the study of a defect in DD-RSH-CAM (with r2SCAN+rVV10's lattice and size correction) run on tritin tetraoxide (Sn3O4) (P21/c), Zn interstitial (Zn_{i}) finished: EC − ED (DD-RSH-CAM) = 1.05 eV, acceptor charge transition level (CTL) of the defect above EV in DD-RSH-CAM = 2.72 eV, deepest defect level from the nearest band edge (DD-RSH-CAM) = 1.05 eV
the study of a defect in DD-RSH-CAM (with r2SCAN's lattice and size correction) run on KErSi2O6 (C2/c), H interstitial (H_{i}) (remark: 4f levels left out) finished: EC − ED (DD-RSH-CAM) = 2.75 eV, acceptor charge transition level (CTL) of the defect above EV in DD-RSH-CAM = 6.37 eV, deepest defect level from the nearest band edge (DD-RSH-CAM) = 2.75 eV, DD-RSH-CAM formation energy of H_i⁺ at the VBM referenced to H2 gas = -3.92 eV